First-principles data

[r²SCAN] ZnHfAsN in R-3m: cell volume V (hexagonal axes) = 377.0 Å³, number of formula units Z = 6
[r²SCAN] Fe2LiO3 in Immm: cell volume V (Z = 2) = 109.2 Å³, volume per atom = 9.100 Å³
[r²SCAN] Ag3InAl in P21/c: cell volume V (Z = 4) = 359.6 Å³
[r²SCAN] ThBaRb2O4 in P2/m: cell volume V (Z = 1) = 166.3 Å³
[r²SCAN] NaBeCrS3 in Cmcm: cell volume V (Z = 4) = 419.3 Å³
[r²SCANh] AlScN2 in R-3m: cell volume V (hexagonal axes) = 117.1 Å³, number of formula units Z = 3
[r²SCAN+rVV10] Ta2Si in I4/mcm: cell volume V = 190.8 Å³, number of atoms in the cell = 12, volume per atom = 15.90 Å³
[PW91] cubic perovskite MoPbO3: cell volume V (5 atoms) = 65.43 Å³, volume per atom = 13.09 Å³
[TM] RhNb in P4/mmm: cell volume V (2 atoms) = 31.07 Å³
[PET-OMAD-S (machine-learned potential)] ZnCdMg2Se3S in Cm: cell volume V = 395.2 Å³, number of formula units Z = 2
[r²SCAN+D4] kyawthuite (BiSbO4) in C2/c: cell volume V = 310.8 Å³, number of formula units Z = 4, volume per atom = 12.95 Å³
[r²SCAN] TaNbN in Cm: cell volume V (Z = 6) = 241.1 Å³
[r²SCAN] VSrKO4 in Pnma: cell volume V (28 atoms) = 431.5 Å³
[r²SCAN] AuAgO in P4/mmm: cell volume V (3 atoms) = 48.11 Å³, volume per atom = 16.04 Å³
[MACE-MPA-0 (machine-learned potential)] Ta4SiC3 in Pm-3m: cell volume V (Z = 1) = 99.01 Å³, volume per atom = 12.38 Å³
[HSE06+D3] AlMg2Cs2SbTe3 in Cm: cell volume V (Z = 4) = 1241 Å³, volume per atom = 34.46 Å³
[PET-OMat-S (machine-learned potential)] NbTaP4 in P1: cell volume V = 97.24 Å³, number of formula units Z = 1, volume per atom = 16.21 Å³
[r²SCAN] Rb3OsBr2F6 in P-3m1: cell volume V (Z = 1) = 289.3 Å³
[SevenNet-0 (machine-learned potential)] BiTaLu2O8 in C2: cell volume V = 302.2 Å³, number of formula units Z = 2
[r²SCAN+U] NiRb2O2 in I4/mmm: cell volume V = 225.9 Å³, number of formula units Z = 2
[PBE+D4] AgAuCsCl3 in Ama2: cell volume V (Z = 4) = 721.0 Å³
[LAK] antifluorite Rb2S in Fm-3m: cell volume V (Z = 4) = 469.0 Å³, volume per atom = 39.08 Å³
[MS-B86bl] ZnBa3N2O in P4/mmm: cell volume V (Z = 1) = 157.4 Å³, volume per atom = 22.49 Å³
[r²SCAN+D3(BJ)] GaInGe2Te6 in P312: cell volume V = 309.6 Å³, number of atoms in the cell = 10
[r²SCAN+U] Co2AsO4Cl in P21/m: cell volume V (Z = 2) = 225.6 Å³
[EAM (force field)] Ni3Pd3Fe2 in Pmmm: cell volume V = 102.1 Å³, number of formula units Z = 1
[r²SCAN] GaCd2SbO6 in R3: cell volume V (hexagonal axes, 30 atoms) = 341.7 Å³, volume per atom = 11.39 Å³
[r²SCAN+rVV10] Cs9AsTe3 in P2/m: cell volume V = 1366 Å³, number of formula units Z = 2
[r²SCAN] Sn2Ga3PtCa3 in P-62m: cell volume V (Z = 1) = 202.4 Å³
[r²SCAN+U] ZnMnO5As in Pnma: cell volume V (Z = 4) = 406.1 Å³
[SevenNet-0 (machine-learned potential)] SnO2 in I4/m: cell volume V (Z = 8) = 376.4 Å³, volume per atom = 15.68 Å³
[r²SCAN] Nb2ScB6 in P6/mmm: cell volume V (9 atoms) = 84.24 Å³, volume per atom = 9.360 Å³